PET-MAD-S 1.6 (machine-learned potential) predicts that NaBiSSe [R3m] has a cell volume (hexagonal axes) of 305.8 Å³ and a number of atoms in the cell of 12.
GGA-PBEsol predicts that Ba2Mg2Au2Si3Ge [C2, no. 5] (remark: doubtful: it relaxed to a cell whose proportions differ from the given one's by over 8%) has a cell volume of 435.2 Å³ and a number of atoms in the cell of 20.
r²SCAN gives PtAuGa2 [C2/m, no. 12] a cell volume (8 atoms) of 143.3 Å³.
PET-OMat-S (machine-learned potential) predicts that NaZnBiSb [I4/mmm] has a cell volume of 448.4 Å³, a number of atoms in the cell of 16 and a volume per atom of 28.03 Å³.
PET-MAD-S 1.6 (machine-learned potential) predicts that Mg2SiGeP2As2 [C2, no. 5] has a cell volume (16 atoms) of 364.6 Å³.
r²SCAN gives β-silver metavanadate [Cm, no. 8] a cell volume of 498.8 Å³ and a number of atoms in the cell of 40.
DFT-LDA predicts that RbLiWO4 [I-4, no. 82] has a cell volume (Z = 2) of 231.5 Å³.
HSEsol predicts that zincblende zinc sulphide [F-43m, no. 216] has a cell volume of 154.3 Å³, a number of formula units Z of 4 and a volume per atom of 19.29 Å³.